{"formula": "Sc3LaO6", "sg": "R3, No. 146", "case": "v_La⁰ center, 40-atom host supercell, chemical potentials taken from the elemental phases", "xc": "r²SCAN", "formation energy [eV]": 13.02}
{"formula": "Mn6Ge2N", "sg": "P-4m2, No. 115", "xc": "r²SCAN", "remark": "metallic, and in good metals electrons carry most of the heat", "T_Debye [K]": 401, "amorphous limit of the lattice thermal conductivity [W/(m K)]": 1.0}
{"formula": "FeCoRhPt", "sg": "I-4m2", "xc": "r²SCAN", "reflectance at 450 nm [%]": 64, "reflectance at 550 nm [%]": 63, "reflectance at 633 nm [%]": 62, "reflectance at 650 nm [%]": 61}
{"formula": "Ga2Mn3MoC2", "sg": "P3m1, No. 156", "xc": "r²SCAN", "compression modulus [GPa]": 158}
{"formula": "Sc3Pd12In", "sg": "P4/mmm", "xc": "MACE-MPA-0 (machine-learned potential)", "elastic stiffness coefficient c44 [GPa]": 67.20, "Hill-averaged Poisson ratio": 0.323}
{"formula": "LaGeBO5", "sg": "P31", "case": "interstitial H, in the growth that favours it most", "xc": "r2SCAN with HSE06 band edges", "remark": "further charges may be stable", "defect formation enthalpy with the Fermi energy at midgap [eV]": 1.30}
{"formula": "Al10Rh2Mg", "sg": "Cmcm, No. 63", "xc": "r²SCAN", "resistivity × MFP, worst axis [×10⁻¹⁶ Ω m²]": 41.5}
{"formula": "Mg3BeS2Te2", "sg": "R3m, No. 160", "xc": "MACE-MPA-0 (machine-learned potential)", "remark": "without LO-TO splitting", "ω_max(Γ) [cm^-1]": 480}
{"formula": "AlB2-type MgB2", "sg": "P6/mmm", "xc": "r2SCAN + SOC", "remark": "The undoped crystal's own electrons and holes change the coefficient by 10 μV/K or more up to 10²¹ per cm³ at 300 K, up to 10²¹ at 600 K and up to 10²¹ at 900 K, and the second set's often at heavier doping and lower temperature too. Those values hang on the overlap, and on giving electrons and holes the same relaxation time. r2SCAN can close a real gap. HSE06 gives these bands no gap", "ratio of a-axis electrical conductivity to relaxation time at 300 K without doping [×10¹⁸ per Ω m s]": 1100, "ratio of a-axis electrical conductivity to relaxation time at 600 K without doping [×10¹⁸ per Ω m s]": 1100, "ratio of a-axis electrical conductivity to relaxation time at 900 K without doping [×10¹⁸ per Ω m s]": 1100, "σcc/τ at zero doping and T = 300 K [×10¹⁸ per Ω m s]": 930, "σcc/τ at zero doping and T = 600 K [×10¹⁸ per Ω m s]": 930, "σcc/τ at zero doping and T = 900 K [×10¹⁸ per Ω m s]": 930}
{"formula": "a-SmO1.09N0.27 deposited on 1L MoSe2", "xc": "r²SCAN", "remark": "a learned potential made the glass; this method failed its lab check", "gate insulator density ρ_ins [g/cm³]": 7.062, "electronic contribution to the insulator's dielectric constant": 4.629}
{"formula": "Mg2ZnSb2", "sg": "P3m1", "xc": "HSE06", "remark": "doubtful", "calculated electronic band gap [eV]": 0.37}
{"formula": "ScBiAg2Se4", "sg": "P2/m, No. 10", "case": "free carriers (electrons)", "xc": "HSE06 + SOC", "peak relaxation-time-normalized power factor at 300 K [×10¹⁰ W/(m K² s)]": 19, "peak relaxation-time-normalized power factor at 600 K [×10¹⁰ W/(m K² s)]": 49, "peak relaxation-time-normalized power factor at 900 K [×10¹⁰ W/(m K² s)]": 71}
{"formula": "PuMn2RbCl8", "sg": "R32, No. 155", "xc": "r2SCAN+U+rVV10", "magnetisation μ0M [T]": 0.52}
{"formula": "CaRh2", "sg": "Fd-3m", "xc": "r²SCAN", "plasma energy [eV]": 4.75, "rms Fermi velocity ⟨v_F²⟩^(1/2) [×10⁵ m/s]": 3.61, "bulk resistivity × electron mean free path [×10⁻¹⁶ Ω m²]": 9.30}
{"formula": "Mo3W4", "sg": "C2/m, No. 12", "xc": "r²SCAN", "Fermi-level DOS including spin-orbit effects [per eV per atom]": 0.44}
{"formula": "InAgPd3Sr", "sg": "P-6m2, No. 187", "xc": "r²SCAN", "plasma energy [eV]": 4.84, "rms Fermi velocity ⟨v_F²⟩^(1/2) [×10⁵ m/s]": 7.50, "bulk resistivity × electron mean free path [×10⁻¹⁶ Ω m²]": 16.9, "smallest principal plasma frequency [eV]": 3.56, "maximum plasma frequency [eV]": 6.70, "product of resistivity and electron mean free path along the most favourable axis [×10⁻¹⁶ Ω m²]": 10.0}
{"formula": "PtAg7", "sg": "Fm-3m", "xc": "r²SCAN", "electron-phonon coupling parameter λep": 0.10, "percentage of the electron-phonon coupling constant λ from the three lowest branches [%]": 20, "SC transition temperature (Tc) [K]": 0.00, "superconducting critical temperature Tc (anisotropic calculation) [K]": 0.00, "renormalized Sommerfeld coefficient γ0(1 + λep) [mJ/(K² mol of formula units)]": 4.2, "density of states at the Fermi level for both spins [per eV per atom]": 0.20}
{"formula": "rhombohedral KNdTe2(0001) covered by orthorhombic NiSb2(110)", "xc": "r2SCAN+rVV10", "remark": "this method failed a lab check: work of separation", "interface separation energy [J m⁻²]": 0.422}
{"formula": "CuIn2PS2", "sg": "I-4m2", "xc": "r²SCAN", "lowest optical phonon frequency at Γ (imaginary shown as negative) [cm^-1]": 57.13, "direction-averaged lattice contribution to the thermal conductivity at 300 K [W/(m K)]": 7.962, "lattice thermal conductivity perpendicular to the c axis at 300 K [W/(m K)]": 8.820, "κl,avg (300 K, no isotope scattering) [W/(m K)]": 7.989}
{"formula": "Cs2Pd3US6", "sg": "Fmmm", "xc": "r2SCAN+rVV10", "VBM offset between the two spin channels [eV]": 0.86, "absolute difference between majority- and minority-spin CBM energies [eV]": 0.45}
{"formula": "NiY4S3", "sg": "P2/c, No. 13", "xc": "r²SCAN", "reflectance at 450 nm [%]": 28, "reflectance at 550 nm [%]": 34, "reflectance at 633 nm [%]": 35, "reflectance at 650 nm [%]": 35}
{"formula": "Zn16NiSc2", "sg": "R3m, No. 160", "xc": "the RPA on formation and cohesion (on r2SCAN's orbitals)", "RPA cohesive energy [eV/atom]": 1.73, "random-phase-approximation (RPA) formation energy [eV/atom]": -0.16}
{"formula": "MgTe2O5", "sg": "Pbcn", "case": "C on O's site, site 4c at 0 0.44 0.25, in the growth that favours it most", "xc": "r2SCAN with HSE06 band edges", "remark": "further charges may be stable", "defect formation enthalpy with the Fermi energy at midgap [eV]": 5.20}
{"formula": "Al4Pd3CuZr4", "sg": "P2/m, No. 10", "xc": "PBEsol", "remark": "doubtful: the cells may be in different spin or electronic states, so their differences needn't come from the stated change", "E_mix (ref. ZrCuAl and ZrPdAl, both Imma) [meV atom⁻¹]": 3.214}